Calculated properties

formula; symmetry; system; method; remark; result
HfMgSb; P4/nmm; -; PET-OMAD-S (machine-learned potential); -; "polycrystalline shear modulus in the Voigt-Reuss-Hill approximation 33.25 GPa; VRH Young's modulus 86.33 GPa; stiffness matrix element C11 99.87 GPa; stiffness matrix element C12 60.60 GPa; stiffness matrix element C13 43.21 GPa; stiffness matrix element C33 151.6 GPa"
La4N2Te2Se; C2/m; holes; r2SCAN + spin-orbit coupling; The undoped crystal's own electrons and holes change the coefficient by 10 μV/K or more up to 10¹⁸ per cm³ at 900 K, and the second set's often at heavier doping and lower temperature too. Those values hang on the gap, and on giving electrons and holes the same relaxation time. r2SCAN usually makes a gap too narrow. HSE06 gives these bands a gap of 1.21 eV; "thermopower S with 1e+18 carriers/cm³ at 900 K 335 uV/K; thermopower S with 1e+19 carriers/cm³ at 900 K 457 uV/K; thermopower S with 1e+20 carriers/cm³ at 900 K 274 uV/K; thermopower S with 1e+21 carriers/cm³ at 900 K 117 uV/K"
Ba2AuCuP2; P-6m2; -; DFT-r2SCAN; doubtful; intrinsic resistivity at 300 K 83 μΩ cm
Tl(0001)/N-terminated Ta2N(11−21) (ε-Fe2N type) interface; -; -; r2SCAN+rVV10; -; "work of separation (WoS) 0.980 J/m²; work of adhesion (capped at twice the metal surface energy) 0.938 J/m²; equilibrium wetting angle θeq 0 °; metal–substrate distance 2.02 Å"